DFT results

Task: estimate the r2SCAN + spin-orbit coupling result for orthorhombic strontium copper indium nitride (Sr8Cu3In4N5) in Immm, #71 (remark: The undoped crystal's own electrons and holes change the coefficient by 10 μV/K or more up to 10²⁰ per cm³ at 300 K, up to 10²⁰ at 600 K and up to 10²¹ at 900 K, and the second set's often at heavier doping and lower temperature too. Those values, of which some even have their sign reversed, hang on the overlap, and on giving electrons and holes the same relaxation time. r2SCAN can close a real gap).
Answer: intrinsic Seebeck coefficient at 300 K -8 μV K⁻¹, intrinsic Seebeck coefficient at 600 K -2 μV K⁻¹ and intrinsic Seebeck coefficient at 900 K 9 μV K⁻¹

Q: What does r2SCAN + spin-orbit coupling give for tetragonal zinc beryllium telluride (ZnBeTe2) in P-4m2, #115?
A: The Seebeck tensor component Scc at 900 K without doping is -308 μV K⁻¹.